Compound & Symmetry & experimental value & Theory & Remark & Result \\
\hline
NaSrVS4 & P21/m & - & DFT (r2SCAN) & - & convex hull distance ΔE_hull 17 meV atom⁻¹; cohesive energy 4.25 eV atom⁻¹; density ρ 2.86 g/cm^3 \\
calcium bismuth manganese oxide (Ca₂BiMnO₆) & C2/m & - & r2SCAN+U & - & convex hull distance ΔE_hull 80 meV atom⁻¹; density ρ 5.80 g/cm^3; formation energy with SOC -2.206 eV atom⁻¹ \\
Sc6IrO12 & R-3 & - & DFT (r2SCAN) & - & convex hull distance ΔE_hull 4 meV atom⁻¹; cohesive energy 6.63 eV atom⁻¹; density ρ 5.06 g/cm^3; formation energy with SOC -3.198 eV atom⁻¹ \\
BaCu2Te2Se6 & P-1 & - & r2SCAN+rVV10 & - & convex hull distance ΔE_hull 97 meV atom⁻¹; cohesive energy 3.33 eV atom⁻¹; density ρ 5.51 g/cm^3; formation energy with SOC -0.446 eV atom⁻¹ \\
rubidium protactinium sulfide (Rb₂PaS₃) & C2/m & - & r2SCAN+rVV10 & - & convex hull distance ΔE_hull 0.0 meV atom⁻¹; cohesive energy 4.73 eV atom⁻¹; density ρ 4.58 g/cm^3; formation energy with SOC -1.765 eV atom⁻¹ \\
iron platinum chloride (Fe₂PtCl₈) & C2/m & - & r2SCAN+U+rVV10 & - & convex hull distance ΔE_hull 134 meV atom⁻¹; density ρ 3.39 g/cm^3; formation energy with SOC -0.818 eV atom⁻¹ \\
O₁₂SeTm₆ & R3̄ & - & DFT (r2SCAN) & 4f levels left out & convex hull distance ΔE_hull 0.0 meV atom⁻¹; density ρ 9.00 g/cm^3 \\
BaCuSbTe3 & P21/m & - & r2SCAN+rVV10 & - & convex hull distance ΔE_hull 40 meV atom⁻¹; cohesive energy 3.52 eV atom⁻¹; density ρ 6.05 g/cm^3; formation energy with SOC -0.731 eV atom⁻¹ \\
F₆SbTlZn & P3 & - & DFT (r2SCAN) & - & convex hull distance ΔE_hull 81 meV atom⁻¹; cohesive energy 3.61 eV atom⁻¹; density ρ 5.41 g/cm^3; formation energy with SOC -2.313 eV atom⁻¹ \\
Tl3FeCl6 & Cmc21 & - & r2SCAN+U+rVV10 & - & convex hull distance ΔE_hull 67 meV atom⁻¹; density ρ 4.55 g/cm^3; formation energy with SOC -1.036 eV atom⁻¹ \\
calcium platinum oxide (CaPtO₃) & P6₃22 & - & DFT (r2SCAN) & - & convex hull distance ΔE_hull 82 meV atom⁻¹; cohesive energy 4.97 eV atom⁻¹; density ρ 6.84 g/cm^3; formation energy with SOC -1.727 eV atom⁻¹ \\
CuBr2 & C2/m & CuBr2 (phase not stated): density 4.71 g/cm³ (monoclinic crystals) & r2SCAN+rVV10 & - & convex hull distance ΔE_hull 26 meV atom⁻¹; cohesive energy 2.76 eV atom⁻¹; density ρ 4.82 g/cm^3 \\
Bi2HgO4 & C2/m & - & r2SCAN+rVV10 & - & convex hull distance ΔE_hull 12 meV atom⁻¹; cohesive energy 3.54 eV atom⁻¹; density ρ 9.88 g/cm^3; formation energy with SOC -0.955 eV atom⁻¹ \\
Tl2PbHfS4 & C2/c & - & r2SCAN+rVV10 & - & convex hull distance ΔE_hull 0.0 meV atom⁻¹; cohesive energy 4.41 eV atom⁻¹; density ρ 7.59 g/cm^3; formation energy with SOC -0.987 eV atom⁻¹ \\
potassium cadmium silicide (K₂CdSi) & Cmcm & - & DFT (r2SCAN) & - & convex hull distance ΔE_hull 23 meV atom⁻¹; cohesive energy 1.95 eV atom⁻¹; density ρ 2.74 g/cm^3 \\
potassium sodium chromium bromide (K₂NaCrBr₆) & P2₁/c & - & r2SCAN+U+rVV10 & - & convex hull distance ΔE_hull 4 meV atom⁻¹; density ρ 3.63 g/cm^3 \\
C₁₈H₂₄N₂O₄Pd & P1̄ & - & r2SCAN+rVV10 & - & convex hull distance ΔE_hull 131 meV atom⁻¹; cohesive energy 4.75 eV atom⁻¹; density ρ 1.70 g/cm^3 \\
Tl5Po2Cl & I4/mcm & - & r2SCAN+rVV10 & - & convex hull distance ΔE_hull 0.0 meV atom⁻¹; cohesive energy 2.73 eV atom⁻¹; density ρ 9.28 g/cm^3; formation energy with SOC -0.410 eV atom⁻¹ \\
K₂Na₂O₁₃Sm₄Ta₂ & C2/c & - & DFT (r2SCAN) & 4f levels left out & convex hull distance ΔE_hull 0.0 meV atom⁻¹; density ρ 6.24 g/cm^3; formation energy with SOC -3.146 eV atom⁻¹ \\
intermetallic Ca₂Mg₂Bi₃ & C2/m & - & r2SCAN+rVV10 & - & convex hull distance ΔE_hull 25 meV atom⁻¹; cohesive energy 2.98 eV atom⁻¹; density ρ 5.95 g/cm^3; formation energy with SOC -0.718 eV atom⁻¹ \\
barium tin oxide (Ba₄Sn₃O₁₀) & Cmce & - & DFT (r2SCAN) & - & convex hull distance ΔE_hull 80 meV atom⁻¹; cohesive energy 5.17 eV atom⁻¹; density ρ 6.37 g/cm^3; formation energy with SOC -2.442 eV atom⁻¹ \\
Na2Cu2(P2O7)F2 & C2/c & - & r2SCAN+U & - & convex hull distance ΔE_hull 0.0 meV atom⁻¹; density ρ 3.67 g/cm^3 \\
sodium copper uranium sulfide (NaCu₂U₂S₆) & P1̄ & - & DFT (r2SCAN) & - & convex hull distance ΔE_hull 26 meV atom⁻¹; cohesive energy 4.72 eV atom⁻¹; density ρ 5.37 g/cm^3; formation energy with SOC -1.317 eV atom⁻¹ \\
BiEuO₆RaSr & P1̄ & - & DFT (r2SCAN) & - & convex hull distance ΔE_hull 27 meV atom⁻¹; cohesive energy 4.90 eV atom⁻¹; density ρ 7.95 g/cm^3; formation energy with SOC -2.379 eV atom⁻¹ \\